With r2SCAN, we obtain for Sn₄FeY₂ (Amm2) an energy above hull (E_hull) of 116 meV/atom, a cohesive energy of the solid of 4.14 eV per atom, an electronic density of states at the Fermi level N(E_F) of 0.43 per eV per atom, a bare electronic specific heat coefficient γ of 7.14 mJ/(mol K²), a calculated density of 6.87 g/cc and a formation energy per atom including spin-orbit coupling of -0.433 eV per atom.
Calculations on ZrYP₂ (P4/mmm) with r2SCAN yield an energy above hull (E_hull) of 67 meV/atom, a cohesive energy of the solid of 5.79 eV per atom, an electronic density of states at the Fermi level N(E_F) of 0.32 per eV per atom, a bare electronic specific heat coefficient γ of 3.04 mJ/(mol K²) and a calculated density of 4.92 g/cc.
Calculations on Pd₃BaAs₂ (C2/m) with r2SCAN yield an energy above hull (E_hull) of 40 meV/atom, a cohesive energy of the solid of 4.08 eV per atom, an electronic density of states at the Fermi level N(E_F) of 0.50 per eV per atom, a bare electronic specific heat coefficient γ of 7.08 mJ/(mol K²) and a calculated density of 8.27 g/cc.
Calculations on V₂ScO₄ (I4₁/amd) with r2SCAN+U yield an energy above hull (E_hull) of 27 meV/atom, an electronic density of states at the Fermi level N(E_F) of 0.14 per eV per atom, a bare electronic specific heat coefficient γ of 2.38 mJ/(mol K²) and a calculated density of 4.41 g/cc.
With r2SCAN, we obtain for HfTi2Ni3PdAs4 (Pm) an energy above hull (E_hull) of 30 meV/atom, a cohesive energy of the solid of 4.87 eV per atom, an electronic density of states at the Fermi level N(E_F) of 0.17 per eV per atom, a bare electronic specific heat coefficient γ of 4.4 mJ/(mol K²), a calculated density of 8.38 g/cc and a formation energy per atom including spin-orbit coupling of -0.755 eV per atom.
Calculations on Zn₆NbSc₂ (P6/mmm) with r2SCAN yield an energy above hull (E_hull) of 49 meV/atom, a cohesive energy of the solid of 2.89 eV per atom, an electronic density of states at the Fermi level N(E_F) of 0.51 per eV per atom, a bare electronic specific heat coefficient γ of 10.80 mJ/(mol K²) and a calculated density of 6.51 g/cc.
Calculations on Cr₂ScYB₈ (Pmc2₁) with r2SCAN yield an energy above hull (E_hull) of 8 meV/atom, a cohesive energy of the solid of 6.10 eV per atom, an electronic density of states at the Fermi level N(E_F) of 0.04 per eV per atom, a bare electronic specific heat coefficient γ of 1.1 mJ/(mol K²) and a calculated density of 4.77 g/cc.
With r2SCAN, we obtain for Au₂CoLa₅ (Pbam) an energy above hull (E_hull) of 9 meV/atom, a cohesive energy of the solid of 4.39 eV per atom, an electronic density of states at the Fermi level N(E_F) of 1.09 per eV per atom, a bare electronic specific heat coefficient γ of 20.56 mJ/(mol K²), a calculated density of 8.18 g/cc and a formation energy per atom including spin-orbit coupling of -0.500 eV per atom.
With r2SCAN, we obtain for Sr3Ag2Al7 (R-3m) an energy above hull (E_hull) of 9 meV/atom, a cohesive energy of the solid of 3.31 eV per atom, an electronic density of states at the Fermi level N(E_F) of 0.40 per eV per atom, a bare electronic specific heat coefficient γ of 11.4 mJ/(mol K²) and a calculated density of 4.23 g/cc.
Calculations on Zn₅Pd₂La (Immm) with r2SCAN yield an energy above hull (E_hull) of 72 meV/atom, a cohesive energy of the solid of 2.90 eV per atom, an electronic density of states at the Fermi level N(E_F) of 0.43 per eV per atom, a bare electronic specific heat coefficient γ of 8.16 mJ/(mol K²) and a calculated density of 7.88 g/cc.
Calculations on RhZrSc₂ (P4/mmm) with r2SCAN yield an energy above hull (E_hull) of 67 meV/atom, a cohesive energy of the solid of 5.29 eV per atom, an electronic density of states at the Fermi level N(E_F) of 0.85 per eV per atom, a bare electronic specific heat coefficient γ of 8.00 mJ/(mol K²) and a calculated density of 5.84 g/cc.
With r2SCAN, we obtain for Ti₅SbP₂ (I4/mcm) an energy above hull (E_hull) of 0.0 meV/atom, a cohesive energy of the solid of 5.15 eV per atom, an electronic density of states at the Fermi level N(E_F) of 0.46 per eV per atom, a bare electronic specific heat coefficient γ of 8.64 mJ/(mol K²), a calculated density of 5.56 g/cc and a formation energy per atom including spin-orbit coupling of -1.058 eV per atom.
With r2SCAN, we obtain for ZnFe₄V₅ (P4/mmm) an energy above hull (E_hull) of 68 meV/atom, a cohesive energy of the solid of 4.39 eV per atom, an electronic density of states at the Fermi level N(E_F) of 0.46 per eV per atom, a bare electronic specific heat coefficient γ of 10.8 mJ/(mol K²) and a calculated density of 6.85 g/cc.
Calculations on SnGa₆Zn₂ (P4/mmm) with r2SCAN yield an energy above hull (E_hull) of 145 meV/atom, a cohesive energy of the solid of 2.44 eV per atom, an electronic density of states at the Fermi level N(E_F) of 0.32 per eV per atom, a bare electronic specific heat coefficient γ of 6.75 mJ/(mol K²), a calculated density of 6.71 g/cc and a formation energy per atom including spin-orbit coupling of 0.146 eV per atom.
With r2SCAN, we obtain for Ga₂Au₃Rb (Pnma) an energy above hull (E_hull) of 0.0 meV/atom, a cohesive energy of the solid of 3.14 eV per atom, an electronic density of states at the Fermi level N(E_F) of 0.28 per eV per atom, a bare electronic specific heat coefficient γ of 3.90 mJ/(mol K²), a calculated density of 10.17 g/cc and a formation energy per atom including spin-orbit coupling of -0.366 eV per atom.
With r2SCAN, we obtain for Ga₄Rh₂CoSc (R3̄m) an energy above hull (E_hull) of 100 meV/atom, a cohesive energy of the solid of 4.44 eV per atom, an electronic density of states at the Fermi level N(E_F) of 0.39 per eV per atom, a bare electronic specific heat coefficient γ of 7.44 mJ/(mol K²) and a calculated density of 8.20 g/cc.
Calculations on Au₃Ca (Pmmn) with r2SCAN yield an energy above hull (E_hull) of 32 meV/atom, a cohesive energy of the solid of 3.67 eV per atom, an electronic density of states at the Fermi level N(E_F) of 0.32 per eV per atom, a bare electronic specific heat coefficient γ of 3.00 mJ/(mol K²), a calculated density of 13.28 g/cc and a formation energy per atom including spin-orbit coupling of -0.574 eV per atom.
Calculations on Pd₃IrBa₈ (C222) with r2SCAN yield an energy above hull (E_hull) of 15 meV/atom, a cohesive energy of the solid of 3.37 eV per atom, an electronic density of states at the Fermi level N(E_F) of 0.57 per eV per atom, a bare electronic specific heat coefficient γ of 16.2 mJ/(mol K²), a calculated density of 4.92 g/cc and a formation energy per atom including spin-orbit coupling of -0.376 eV per atom.
With r2SCAN, we obtain for AgCu₂Pt₉ (P4/mmm) an energy above hull (E_hull) of 23 meV/atom, a cohesive energy of the solid of 5.24 eV per atom, an electronic density of states at the Fermi level N(E_F) of 0.76 per eV per atom, a bare electronic specific heat coefficient γ of 21.6 mJ/(mol K²), a calculated density of 18.59 g/cc and a formation energy per atom including spin-orbit coupling of -0.072 eV per atom.
With r2SCAN, we obtain for Ga₃ZnY₂ (Imm2) an energy above hull (E_hull) of 28 meV/atom, a cohesive energy of the solid of 3.74 eV per atom, an electronic density of states at the Fermi level N(E_F) of 0.49 per eV per atom, a bare electronic specific heat coefficient γ of 6.84 mJ/(mol K²) and a calculated density of 6.20 g/cc.
Calculations on GaZn₄Ag₃Ba₂ (P4̄m2) with r2SCAN yield an energy above hull (E_hull) of 63 meV/atom, a cohesive energy of the solid of 2.37 eV per atom, an electronic density of states at the Fermi level N(E_F) of 0.48 per eV per atom, a bare electronic specific heat coefficient γ of 11.4 mJ/(mol K²) and a calculated density of 6.71 g/cc.
With r2SCAN, we obtain for Au (R3̄m) an energy above hull (E_hull) of 3 meV/atom, a cohesive energy of the solid of 3.42 eV per atom, an electronic density of states at the Fermi level N(E_F) of 0.29 per eV per atom, a bare electronic specific heat coefficient γ of 0.67 mJ/(mol K²), a calculated density of 18.62 g/cc and a formation energy per atom including spin-orbit coupling of 0.005 eV per atom. In the lab, Au (Fm-3m) shows a cohesive energy of 3.78 eV per atom (at 0 K) and a density of 19.32 g/cm³ (cast). In the lab, Au (phase not stated) shows a Sommerfeld coefficient of 0.74 mJ/(mol K²) (1 to 5 K, low-temperature calorimetry).
Calculations on In₃Pd₂Ti₃ (P6̄2m) with r2SCAN yield an energy above hull (E_hull) of 0.0 meV/atom, a cohesive energy of the solid of 4.13 eV per atom, an electronic density of states at the Fermi level N(E_F) of 0.44 per eV per atom, a bare electronic specific heat coefficient γ of 8.24 mJ/(mol K²) and a calculated density of 8.03 g/cc.
With r2SCAN, we obtain for Zn₅Sr (P6/mmm) an energy above hull (E_hull) of 27 meV/atom, a cohesive energy of the solid of 1.76 eV per atom, an electronic density of states at the Fermi level N(E_F) of 0.33 per eV per atom, a bare electronic specific heat coefficient γ of 4.62 mJ/(mol K²) and a calculated density of 6.31 g/cc.